{"compound": "NaAg2BiCl6", "space_group": "R-3", "method": "r2SCAN+rVV10", "volumetric mass density [g/cm^3]": 4.26, "formation energy with respect to competing phases [meV atom⁻¹]": 19, "energy of cohesion [eV/atom]": 2.96}
{"compound": "GdTaRu4Si3", "space_group": "P4/nmm", "method": "r²SCAN", "volumetric mass density [g/cm^3]": 9.77, "energy of cohesion [eV/atom]": 6.50, "D(EF) [per eV per atom]": 0.20}
{"compound": "Hf3Zr3CoIn2", "space_group": "P-62m", "method": "r²SCAN", "volumetric mass density [g/cm^3]": 9.55, "energy of cohesion [eV/atom]": 5.37, "D(EF) [per eV per atom]": 1.053}
{"compound": "Fe7Ir", "space_group": "Im-3m", "method": "r²SCAN", "volumetric mass density [g/cm^3]": 9.89, "formation energy with respect to competing phases [meV atom⁻¹]": -5, "energy of cohesion [eV/atom]": 5.07, "D(EF) [per eV per atom]": 0.72}
{"compound": "Ca2O(OH)2", "space_group": "P-3m1", "method": "r²SCAN", "volumetric mass density [g/cm^3]": 2.58, "formation energy with respect to competing phases [meV atom⁻¹]": 26, "energy of cohesion [eV/atom]": 4.81}
{"compound": "SrIr2Si2", "space_group": "I4/mmm", "method": "r²SCAN", "volumetric mass density [g/cm^3]": 9.84, "formation energy with respect to competing phases [meV atom⁻¹]": -122, "energy of cohesion [eV/atom]": 6.03, "D(EF) [per eV per atom]": 0.24}
{"compound": "LiBPO4F", "space_group": "Cc", "method": "r²SCAN", "volumetric mass density [g/cm^3]": 2.48, "formation energy with respect to competing phases [meV atom⁻¹]": 28, "energy of cohesion [eV/atom]": 5.55}
{"compound": "CaTi2Al20", "space_group": "Fd-3m", "method": "r²SCAN", "volumetric mass density [g/cm^3]": 2.88, "formation energy with respect to competing phases [meV atom⁻¹]": -5, "energy of cohesion [eV/atom]": 3.83, "D(EF) [per eV per atom]": 0.30}